Q: What does GGA-PBEsol give for a neutral zirconium monovacancy (V_Zr) (site 1 of 3) in C₅HfWZr₃ [R3m] (30-atom cell, from the pure elements)?
A: The formation energy is 9.41 eV.

Q: What does r²SCAN give for melt-quenched amorphous Si₀.₆N₀.₁₉H₀.₂₁ (2.312 g/cm3) (remark: a learned potential made the glass)?
A: The dielectric constant κ (static) is 11.218.

Q: What does r²SCAN give for O₄PtRu [P2₁/c]?
A: The V/N is 10.7 A^3/atom.

Q: What does derived from VASP (r2SCAN) and from the RPA on formation and cohesion (on r2SCAN's orbitals) give for Ni₂PSi [Pmc2₁]?
A: The random-phase approximation energy of formation relative to the DFT value is 0.092 eV per atom.

Q: What does r²SCAN give for F₆TiV [Fm3̄m]?
A: The V/N is 14.8 A^3/atom.

Task: estimate the r2SCAN+rVV10 result for HfSn2S2Se4 [P3m1].
Answer: direction-averaged hole mass mh (harmonic mean) 0.293 m_e

Task: estimate the r²SCAN result for Ag₈Ga₄Mg [C2/m].
Answer: Drude plasma energy ħΩ_p 6.16 eV, √⟨v_F²⟩ 9.62 ×10⁵ m/s, resistivity–mean free path product (ρλ) 13.4 ×10⁻¹⁶ Ω m², lowest Drude plasma frequency 5.91 eV, highest plasma frequency ωp in any direction 6.30 eV and best-axis ρλ 12.8 ×10⁻¹⁶ Ω m²

Q: What does r²SCAN give for Pd4Pt3 [C2/m]?
A: The V/N is 15.4 A^3/atom.

Task: estimate the HSE06 result for bismuth-site cadmium (Cd_Bi) (site 2 of 2) in Bi₂InO₆Sc [R3] (1 in 8).
Answer: theoretical maximum bandgap in the neighbourhood of the Fermi energy 4.035 eV and theoretical occupied-unoccupied gap 0.000 eV

Task: estimate the r2SCAN+U result for CaMnGe2O6 [C2/c].
Answer: formation energy from the elements -2.33 eV per atom

Q: What does r²SCAN give for Co₃InSn₅ [P6/mmm]?
A: The electronic density of states N(EF) with SO coupling is 0.62 per eV per atom.

Q: What does GGA-PBEsol give for Ag₂CdSiTe₄ [I4̄2m] (on the lattice of Ag2ZnSiTe4)?
A: The lowest zone-centre optic mode frequency (negative when imaginary) is 17.81 cm⁻¹.

Q: What does r²SCAN give for WC-type SeZr?
A: The single-crystal elastic constant C11 is 187 GPa, the single-crystal elastic constant C12 is 80.0 GPa, the single-crystal elastic constant C13 is 91.1 GPa, the single-crystal elastic constant C33 is 249 GPa and the single-crystal elastic constant C44 is 121 GPa.

Task: estimate the r2SCAN + spin-orbit coupling result for F₇InPt [P2₁/c].
Answer: valence-band spin splitting 0.00 meV, valence-band spin-splitting coefficient α 0.00 eV Å, conduction-electron spin splitting 0.00 meV and spin-splitting coefficient α for conduction electrons 0.00 eV Å

Task: estimate the HSE06 result for antimony-site oxygen (O_Sb) in ordered AlSb₀.₅As₀.₅ [P4̄m2].
Answer: 0–0 transition energy for electron capture starting from charge state 0 1.03 eV

Task: estimate the r²SCAN result for the (01-12) surface of Y2CS [R-3m] (ending in Y over CS) (remark: The ionisation energy lies outside the usual range, so it may be wrong).
Answer: scalar surface stress ½ Tr f (positive if tensile) 0.5 N/m